Calculated properties

crystal  symmetry  method  result
Ti2TaIr  P42/mmc  r²SCAN-L  volume of the unit cell (8 atoms) 129.7 Å³
tetragonal VNi2Zn3  P4/mmm  HISS  volume of the unit cell (6 atoms) 73.35 Å³